Calculated properties

We ran r²SCAN on InLa₄Ge [P2₁/m] and found that its states at the Fermi level is 0.62 per eV per atom.
We ran r²SCAN on La3Zn9Al2 [Immm] and found that its states at the Fermi level is 0.51 per eV per atom.
When TmOs2Si2 [I4/mmm] is calculated with r²SCAN, the states at the Fermi level is 0.53 per eV per atom.
We ran r²SCAN on LaY2Al2 [P4/mbm] and found that its states at the Fermi level is 0.85 per eV per atom.
When MnAg2Au9 [P4/mmm] is calculated with r²SCAN, the states at the Fermi level is 0.30 per eV per atom.
We ran r2SCAN+U on ScMn₃Ba₄O₁₂ [R3̄m] and found that its states at the Fermi level is 0.45 per eV per atom.
When Fe₅Ge [P3̄m1] is calculated with r²SCAN, the states at the Fermi level is 0.59 per eV per atom.
When Zn₃Sr₂Ba [P4/mmm] is calculated with r²SCAN, the states at the Fermi level is 0.65 per eV per atom.
When AuFeCa₂N [P4/mmm] is calculated with r²SCAN, the states at the Fermi level is 0.78 per eV per atom.
When Al₂In₂La₃ [C2/m] is calculated with r²SCAN, the states at the Fermi level is 0.70 per eV per atom.
When Sr4MgAg3 [Pmm2] is calculated with r²SCAN, the states at the Fermi level is 0.59 per eV per atom.
We ran r²SCAN on Ag₄Sr₂SbAs₃ [P4̄m2] and found that its states at the Fermi level is 0.25 per eV per atom.
When PtIrCo₆ [P6̄m2] is calculated with r²SCAN, the states at the Fermi level is 0.79 per eV per atom.
We ran r²SCAN on AlNbTi [P6₃/mmc] and found that its states at the Fermi level is 0.38 per eV per atom.
When LaRh2SbAs [P4/nmm] is calculated with r²SCAN, the states at the Fermi level is 0.52 per eV per atom.
When ZnPt₃ [C2/m] is calculated with r²SCAN, the states at the Fermi level is 0.81 per eV per atom.
When PtCr₃P₄ [Pm] is calculated with r²SCAN, the states at the Fermi level is 0.41 per eV per atom.
When Sr9Sb3N2 [P-3m1] is calculated with r2SCAN+rVV10, the states at the Fermi level is 0.19 per eV per atom.
We ran r²SCAN on HoRh2Si2 [I4/mmm] and found that its states at the Fermi level is 0.42 per eV per atom.
We ran r²SCAN on PtMn₄Zr₅ [P4/mmm] and found that its states at the Fermi level is 1.12 per eV per atom.
We ran r²SCAN on Ti₂ScLi₃Se₆ [C2/m] and found that its states at the Fermi level is 0.089 per eV per atom.
We ran r²SCAN on AlPt₅Nb [P4/mmm] and found that its states at the Fermi level is 0.22 per eV per atom.
When Ru₂Mo₃N [P4₁32] is calculated with r²SCAN, the states at the Fermi level is 0.95 per eV per atom.
We ran r²SCAN on Mg2PtIrO8 [Cmmm] and found that its states at the Fermi level is 0.35 per eV per atom.